When MgNb5Ru6 (space group Immm) is calculated with r2SCAN meta-GGA, the optical absorption per unit volume of a small spherical particle in water between 400 and 700 nm is 7.6 μm²/μm³ and the optical absorption per unit volume of a small spherical particle in water between 700 and 1350 nm is 3.6 μm²/μm³.
When CaAg2Ga2 (space group I4/mmm) is calculated with r2SCAN meta-GGA, the optical absorption per unit volume of a small spherical particle in water between 400 and 700 nm is 30 μm²/μm³ and the optical absorption per unit volume of a small spherical particle in water between 700 and 1350 nm is 4.5 μm²/μm³.
When Zr6ON5 (space group C2/m) is calculated with r2SCAN meta-GGA, the optical absorption per unit volume of a small spherical particle in water between 400 and 700 nm is 42 μm²/μm³ and the optical absorption per unit volume of a small spherical particle in water between 700 and 1350 nm is 1.6 μm²/μm³.
We ran r2SCAN meta-GGA on CoNiZnAl (space group P4mm) and found that its optical absorption per unit volume of a small spherical particle in water between 400 and 700 nm is 22 μm²/μm³ and its optical absorption per unit volume of a small spherical particle in water between 700 and 1350 nm is 5.2 μm²/μm³.
When TiMnB4 (space group P6/mmm) is calculated with r2SCAN meta-GGA, the optical absorption per unit volume of a small spherical particle in water between 400 and 700 nm is 16 μm²/μm³ and the optical absorption per unit volume of a small spherical particle in water between 700 and 1350 nm is 4.6 μm²/μm³.
We ran r2SCAN meta-GGA on CeNiSnH (space group Pnma) and found that its optical absorption per unit volume of a small spherical particle in water between 400 and 700 nm is 15 μm²/μm³ and its optical absorption per unit volume of a small spherical particle in water between 700 and 1350 nm is 4.8 μm²/μm³.
When Ba2AuIn (space group P4/mmm) is calculated with r2SCAN meta-GGA, the optical absorption per unit volume of a small spherical particle in water between 400 and 700 nm is 36 μm²/μm³ and the optical absorption per unit volume of a small spherical particle in water between 700 and 1350 nm is 7.7 μm²/μm³.
We ran r2SCAN meta-GGA on CaPd4ZnSn2 (space group R-3m) and found that its optical absorption per unit volume of a small spherical particle in water between 400 and 700 nm is 30 μm²/μm³ and its optical absorption per unit volume of a small spherical particle in water between 700 and 1350 nm is 5.1 μm²/μm³.
We ran r2SCAN+rVV10 on Sr2ScAg3Sb4 (space group P-4m2) and found that its optical absorption per unit volume of a small spherical particle in water between 400 and 700 nm is 14 μm²/μm³ and its optical absorption per unit volume of a small spherical particle in water between 700 and 1350 nm is 11 μm²/μm³.
We ran r2SCAN meta-GGA on SrAg (space group Pnma) and found that its optical absorption per unit volume of a small spherical particle in water between 400 and 700 nm is 42 μm²/μm³ and its optical absorption per unit volume of a small spherical particle in water between 700 and 1350 nm is 6.4 μm²/μm³.
We ran r2SCAN meta-GGA on Sc6AuP2Se3 (space group C2/m) and found that its optical absorption per unit volume of a small spherical particle in water between 400 and 700 nm is 18 μm²/μm³ and its optical absorption per unit volume of a small spherical particle in water between 700 and 1350 nm is 12 μm²/μm³.